Na$_2$Bi$_2$Fe$_3$F$_{17}$ (space group P$\bar{1}$); r2SCAN+rVV10; largest local moment 3.97 μ_B; magnetic polarization J 0.00 T; E(lowest non-FM order) − E(FM) -160 meV per magnetic atom
AgFeS$_2$ (space group I$\bar{4}$2d); r²SCAN; largest local moment 3.39 μ_B; magnetic polarization J 0.00 T